Computed values

Q: What does evGW0 from r²SCAN give for Mg3Ga2Te4 [I41/amd]?
A: The minimum direct band gap (evGW0) is 1.02 eV.